DFT results

Pd5Cu2Ga [Pbam] / r²SCAN / energy above hull: 5 meV/atom / cohesive energy: 4.22 eV/atom / states at Fermi level: 0.25 per eV per atom / unenhanced Sommerfeld coefficient: 4.80 mJ/(mol K²) / density: 10.85 g/cm³
AlPt4Sc3 [P4/mmm] / r²SCAN / energy above hull: 60 meV/atom / cohesive energy: 6.03 eV/atom / states at Fermi level: 0.45 per eV per atom / unenhanced Sommerfeld coefficient: 8.40 mJ/(mol K²) / density: 11.59 g/cm³ / formation energy with spin-orbit coupling: -1.204 eV/atom
HfRh2Pd [P4/mmm] / r²SCAN / energy above hull: 41 meV/atom / cohesive energy: 6.11 eV/atom / states at Fermi level: 0.84 per eV per atom / unenhanced Sommerfeld coefficient: 7.92 mJ/(mol K²) / density: 13.37 g/cm³ / formation energy with spin-orbit coupling: -0.775 eV/atom
OsGaO4 [I41md] / r²SCAN / energy above hull: 4 meV/atom / cohesive energy: 5.22 eV/atom / states at Fermi level: 0.03 per eV per atom / unenhanced Sommerfeld coefficient: 0.42 mJ/(mol K²) / density: 8.61 g/cm³ / formation energy with spin-orbit coupling: -1.502 eV/atom
Cu61Si39 metallic glass / r²SCAN (remark: a learned potential made the glass; some cells are partly ordered) / vibrational entropy at 300 K: 3.74 k_B per atom / zero-point energy: 37.3 meV/atom
Co4YCaGe4 [P4/mmm] / r²SCAN / energy above hull: 6 meV/atom / cohesive energy: 4.53 eV/atom / states at Fermi level: 0.39 per eV per atom / unenhanced Sommerfeld coefficient: 9.2 mJ/(mol K²) / density: 6.84 g/cm³
InPt9Hf2 [P4/mmm] / r²SCAN / energy above hull: 0.0 meV/atom / cohesive energy: 6.47 eV/atom / states at Fermi level: 0.35 per eV per atom / unenhanced Sommerfeld coefficient: 9.8 mJ/(mol K²) / density: 19.14 g/cm³ / formation energy with spin-orbit coupling: -0.913 eV/atom
V2CrS4 [C2/m] / r²SCAN / energy above hull: 16 meV/atom / cohesive energy: 4.73 eV/atom / states at Fermi level: 0.03 per eV per atom / unenhanced Sommerfeld coefficient: 0.42 mJ/(mol K²) / density: 4.08 g/cm³